Simulation summary

- Ga$_{5}$Ni$_{4}$Rh (P4/mmm): r2SCAN unit cell volume 122.6 Å³, number of atoms in the cell 10
- O$_{9}$Sc$_{4}$Sr$_{3}$ (R3): MACE-MPA-0 (machine-learned potential) unit cell volume (hexagonal axes) 676.6 Å³, number of formula units Z 3
- Ge$_{7}$Si$_{4}$Sn (Cm): PET-OMat-S (machine-learned potential) unit-cell volume 564.2 Å³, number of formula units Z 2
- NbO$_{8}$TaY$_{2}$ (C2): PBE cell volume 301.2 Å³, number of formula units Z 2, volume per atom 12.55 Å³
- Ca$_{3}$O$_{4}$Zn (Amm2): MACE-MPA-0 (machine-learned potential) cell volume 276.3 Å³, number of atoms in the cell 16
- Al$_{3}$AsInP$_{3}$ (P3m1): r2SCAN unit cell volume (8 atoms) 178.9 Å³, volume per atom 22.36 Å³
- Co$_{2}$NiSi$_{6}$ (I4/mmm): PBE unit cell volume (18 atoms) 232.6 Å³
- Al$_{2}$B$_{2}$RuTc$_{2}$ (Cmmm): r2SCAN unit cell volume (14 atoms) 157.6 Å³
- LuInGaAlO6 (Cm): PBE unit cell volume (Z = 2) 237.3 Å³
- MgCdSSe (P3m1): PET-OMAD-S (machine-learned potential) conventional cell volume 101.3 Å³, number of atoms in the cell 4
- BiFe$_{2}$GdO$_{6}$ (Pmn2$_{1}$): r2SCAN unit cell volume (Z = 2) 234.4 Å³
- Hf$_{6}$Nb$_{6}$SiSn$_{3}$ (R-3): r2SCAN unit cell volume (hexagonal axes) 939.5 Å³, number of atoms in the cell 48
- Mg2Zn3Al (Fmmm): r2SCAN cell volume (48 atoms) 817.4 Å³, volume per atom 17.03 Å³
- MoReSe$_{6}$Ti (Cm): r2SCAN+rVV10 volume of the conventional unit cell 375.1 Å³, number of atoms in the cell 18, volume per atom 20.84 Å³
- HgNa$_{2}$PbTe$_{4}$ (I-42m): r2SCAN unit-cell volume (Z = 2) 508.2 Å³, volume per atom 31.76 Å³
- Ga$_{4}$Sb$_{2}$SnTe (I-4): r2SCAN volume of the unit cell 470.7 Å³, number of atoms in the cell 16
- CoIn$_{4}$Pd (P4/mmm): LDA unit cell volume (6 atoms) 117.4 Å³
- AgCuIn$_{2}$S$_{4}$ (I-4): r2SCAN conventional cell volume (Z = 2) 365.3 Å³, volume per atom 22.83 Å³
- hexagonal Rh6NdGe4 (P-6m2, #187): PBEsol conventional cell volume 168.8 Å³, number of formula units Z 1
- BiSCl (P3m1): PET-MAD-S 1.6+D3(BJ) (machine-learned potential) conventional cell volume 83.34 Å³, number of atoms in the cell 3
- GdHg$_{4}$Li$_{4}$ (I4/mmm): r2SCAN cell volume V (18 atoms) 351.0 Å³, volume per atom 19.50 Å³
- AuNi$_{2}$Pt$_{2}$Sc (Imm2): r2SCAN volume of the conventional unit cell (12 atoms) 179.3 Å³
- Ag$_{3}$Al$_{2}$La (P6/mmm): r2SCAN cell volume 121.4 Å³, number of atoms in the cell 6
- CdCuO$_{2}$ (P-4m2): PBE conventional cell volume 48.76 Å³, number of atoms in the cell 4